First-principles data

Task: estimate the r²SCAN+rVV10 result for HfPa2Na2Se6 in C2/m.
Answer: g(E_F) 0.59 per eV per atom

Task: estimate the r²SCAN result for NbTiSc2N4 in P2/m.
Answer: g(E_F) 0.36 per eV per atom

Q: What does r²SCAN give for GaIn3Mg4Ba2 in P-4m2?
A: The g(E_F) is 0.57 per eV per atom.

Task: estimate the r²SCAN result for SnRhLa in C2/m.
Answer: g(E_F) 0.33 per eV per atom

Q: What does r²SCAN give for Ga2NiCo2 in Cmcm?
A: The g(E_F) is 0.47 per eV per atom.

Task: estimate the r²SCAN result for SrIn7Sn4 in P-1.
Answer: g(E_F) 0.36 per eV per atom

Task: estimate the r²SCAN result for Ga2Cu4TiSc in P4/mmm.
Answer: g(E_F) 0.25 per eV per atom

Q: What does r²SCAN give for Fe12Ca2As7 in Pm?
A: The g(E_F) is 0.41 per eV per atom.

Q: What does r²SCAN give for Zn3CuMg2 in P6_3/mmc?
A: The g(E_F) is 0.28 per eV per atom.

Q: What does r²SCAN give for Ir4FeTi5 in P4/mmm?
A: The g(E_F) is 0.77 per eV per atom.

Q: What does r²SCAN give for Zn4LaCa3 in P4/mmm?
A: The g(E_F) is 0.63 per eV per atom.

Task: estimate the r²SCAN result for In5PdMg6 in Cmmm.
Answer: g(E_F) 0.34 per eV per atom